{"formula": "Pb2MnTe4", "sg": "R-3m", "xc": "r2SCAN+rVV10", "remark": "another spin order may be lower", "magnetic moment [μB/formula unit]": 3.57}
{"formula": "LiThPtIn", "sg": "F-43m", "xc": "DFT-r2SCAN", "magnetic moment [μB/formula unit]": 0.00}
{"formula": "Co2Cu4AgPt", "sg": "Pmm2", "xc": "DFT-r2SCAN", "remark": "another spin order may be lower", "magnetic moment [μB/formula unit]": 4.16}
{"formula": "NaCrZn3Si", "sg": "C2/m", "xc": "DFT-PBE", "magnetic moment [μB/formula unit]": 0.00}
{"formula": "ZrFe6Ge6", "sg": "P6/mmm", "xc": "DFT-PBEsol", "remark": "not the ground state", "magnetic moment [μB/formula unit]": 7.84}
{"formula": "orthorhombic lithium magnesium nitride", "xc": "DFT-r2SCAN", "magnetic moment [μB/formula unit]": 0.00}
{"formula": "Cs12K3Au4", "sg": "Im-3m", "xc": "revTPSS", "magnetic moment [μB/formula unit]": 0.00}
{"formula": "CoIr3Ga4", "sg": "Im-3m", "xc": "DFT (LDA)", "magnetic moment [μB/formula unit]": 0.00}